First-principles data

- P63/mmc Ti(10-10) on P42/mnm TiO2(100): r2SCAN+rVV10 shortest distance across 2.05 Å, interface dipole -1.53 eV
- trigonal Ag$_{2}$F(01$\bar{1}$1) on top of orthorhombic Ba$_{2}$PdF$_{6}$(100): r2SCAN+rVV10 shortest distance across 2.28 Å, interface dipole -0.843 eV
- I4/mmm Pt2Si(112) on P41212 SiO2(100): r2SCAN+rVV10 shortest distance across 1.69 Å
- orthorhombic Pd$_{3}$B(010) on top of cubic MgAl$_{2}$O$_{4}$(111): r2SCAN+rVV10 shortest distance across 2.11 Å, interface dipole 2.02 eV
- I4/mmm TaNi2(001) on R-3m BaGeF6(11-20): r2SCAN+rVV10 shortest distance across 2.11 Å, interface dipole 0.921 eV
- monoclinic Pd$_{5}$B$_{2}$(100) on top of monoclinic ZrSe$_{3}$(001): r2SCAN+rVV10 shortest distance across 2.46 Å, interface dipole -0.76 eV
- cubic Mg$_{2}$Sn(111) on top of trigonal GeO$_{2}$(10$\bar{1}$0): r2SCAN+rVV10 shortest distance across 1.90 Å, interface dipole -1.41 eV
- cubic Pt(111) on top of cubic C(110), coincidence cell 3: r2SCAN+rVV10 shortest distance across 2.06 Å
- R-3m CuRhO2(10-14) on P42/mnm SnO2(110): r2SCAN+rVV10 shortest distance across 1.85 Å
- cubic TmIn$_{3}$(100) on top of SiC(110) (F$\bar{4}$3m): r2SCAN+rVV10 shortest distance across 2.28 Å, interface dipole -1.74 eV
- trigonal V$_{6}$C$_{5}$(0001) on top of rhombohedral MnTiO$_{3}$(0001): r2SCAN+rVV10 shortest distance across 1.96 Å, interface dipole 1.21 eV
- trigonal Ta$_{2}$C(01$\bar{1}$1) on top of cubic PbS(100): r2SCAN+rVV10 shortest distance across 2.47 Å
- monoclinic MoTe$_{2}$(001) on top of monoclinic Cu$_{2}$SiS$_{3}$(010): r2SCAN+rVV10 shortest distance across 3.42 Å, interface dipole 0.01 eV
- hexagonal Ta$_{5}$N$_{6}$(10$\bar{1}$0) on top of cubic In$_{2}$O$_{3}$(100): r2SCAN+rVV10 shortest distance across 1.94 Å
- cubic Au(110) on top of triclinic Fe$_{3}$Al$_{2}$Si$_{3}$(001): r2SCAN+rVV10 shortest distance across 2.37 Å, interface dipole 0.479 eV
- hexagonal Mg(10$\bar{1}$1) on top of cubic La$_{2}$O$_{3}$(110): r2SCAN+rVV10 shortest distance across 1.95 Å, interface dipole 2.40 eV